DFT results

With PBE+U, we obtain for KAg2CoO3 in Pnma a unit cell volume of 520.2 Å³, a number of formula units Z of 4 and a volume per atom of 18.58 Å³.
With r2SCAN meta-GGA, we obtain for KGaTi2O6 in C2/c a unit cell volume of 604.8 Å³ and a number of formula units Z of 4.
Calculations on RbNa2AuO2 in Pnnm with r2SCANh yield a unit cell volume (Z = 2) of 224.3 Å³.
With HSE06 hybrid DFT, we obtain for Be7Te5Se2 in P21 a unit cell volume (Z = 2) of 580.2 Å³ and a volume per atom of 20.72 Å³.
With SCAN, we obtain for Ta5Ge3 in I4/mcm a unit cell volume of 517.1 Å³, a number of formula units Z of 4 and a volume per atom of 16.16 Å³.
Calculations on InGa3N4 in Pm with PET-MAD-S 1.6 (machine-learned potential) yield a unit cell volume (8 atoms) of 98.85 Å³ and a volume per atom of 12.36 Å³.
Calculations on rocksalt HgS with MACE-MPA-0 (machine-learned potential) yield a unit cell volume (8 atoms) of 175.0 Å³.
With r2SCAN meta-GGA, we obtain for LiSr4B3N6 in Im-3m a unit cell volume (28 atoms) of 412.7 Å³.
Calculations on ordered Ge1.5Si1.5N4 in Pm with PET-MAD-S 1.6 (machine-learned potential) yield a unit cell volume of 158.3 Å³, a number of atoms in the cell of 14 and a volume per atom of 11.31 Å³.
Calculations on Sc4AgZn3 in R-3m with r2SCAN meta-GGA yield a unit cell volume (hexagonal axes) of 452.6 Å³, a number of atoms in the cell of 24 and a volume per atom of 18.86 Å³.
Calculations on TaCuAg in P4/nmm with DFT-LDA yield a unit cell volume (6 atoms) of 89.34 Å³.
With r2SCAN meta-GGA, we obtain for Ti2Pd2In in P4/mbm a unit cell volume of 169.4 Å³ and a number of atoms in the cell of 10.
Calculations on CoPt3Se6 in R-3 with vdW-DF-C09 yield a unit cell volume (hexagonal axes, Z = 3) of 590.9 Å³ and a volume per atom of 19.70 Å³.
Calculations on CAsF5N2OSe2 in P21/c with rVV10 yield a unit cell volume (Z = 4) of 716.7 Å³ and a volume per atom of 14.93 Å³.
Calculations on PtAu2CrO6 in P21/c with r2SCAN+U yield a unit cell volume (80 atoms) of 1023 Å³ and a volume per atom of 12.79 Å³.
With ADP (force field), we obtain for Nb in Im-3m a unit cell volume of 35.45 Å³ and a number of atoms in the cell of 2.
With r2SCAN+U, we obtain for NiBF6 in P-1 a unit cell volume (Z = 10) of 979.2 Å³.
Calculations on LiCo6Ni4 in P-3m1 with r2SCAN meta-GGA yield a unit cell volume of 118.1 Å³ and a number of formula units Z of 1.
Calculations on perovskite GdScO3 with HSE06+D3 yield a unit cell volume (Z = 4) of 243.2 Å³.
Calculations on β-PtO2 in Pnnm with GGA-PBEsol yield a unit cell volume of 63.76 Å³ and a number of atoms in the cell of 6.
Calculations on Cs3NaW2O8 in P-3m1 with r2SCAN meta-GGA yield a unit cell volume of 289.2 Å³ and a number of formula units Z of 1.
Calculations on ZnGa2S2Te2 in P1 with HSE06 hybrid DFT yield a unit cell volume of 181.8 Å³, a number of atoms in the cell of 7 and a volume per atom of 25.97 Å³.
Calculations on BaSr3SSe3 in Pmmm with rMS-RPBEl yield a unit cell volume of 261.7 Å³ and a number of formula units Z of 1.
With PET-OMAD-S (machine-learned potential), we obtain for MoVCu2Ge4 in P4mm a unit cell volume (8 atoms) of 111.8 Å³ and a volume per atom of 13.98 Å³.